Simulation summary

formula  space group  theory  result  observed
monoclinic Tb2O3  -  r2SCAN  density 8.70 g/cm³; energy above competing phases 23 meV/atom  density 8.561 g/cm³ (monoclinic)
intermetallic Au2ZnGa2  P-3m1  r2SCAN  quadrupole coupling size (Ga) 18.8 MHz; highest NQR line (Ga) 9.38 MHz  -